YbCN$_{2}$ (R$\bar{3}$m)
functional: HSE
calculated band gap with spin-orbit coupling: 1.33 eV

Sc3GeTe2 (Fddd)
functional: HSE
calculated band gap with spin-orbit coupling: 0.00 eV

BiAu$_{9}$Ca$_{2}$ (R$\bar{3}$m)
functional: HSE
calculated band gap with spin-orbit coupling: 0.00 eV

Ga$_{4}$Pt$_{2}$RhBa (R$\bar{3}$m)
functional: r²SCAN
calculated band gap with spin-orbit coupling: 0.00 eV

GaCuS$_{2}$ (I$\bar{4}$2d)
functional: HSE
calculated band gap with spin-orbit coupling: 2.19 eV
observed: band gap = 2.54 eV (chalcopyrite, single crystal, 10 K, A-exciton series limit, E parallel c, exciton reflectivity spectra)

IrLa$_{4}$Ge (C2/c)
functional: r²SCAN
calculated band gap with spin-orbit coupling: 0.00 eV

Pd5IrSe12 (C2/m)
functional: r2SCAN+rVV10
calculated band gap with spin-orbit coupling: 0.00 eV

CdHg$_{4}$F$_{12}$ (I4/mmm)
functional: HSE
calculated band gap with spin-orbit coupling: 0.00 eV

HgInCl (I4/mmm)
functional: HSE
calculated band gap with spin-orbit coupling: 0.00 eV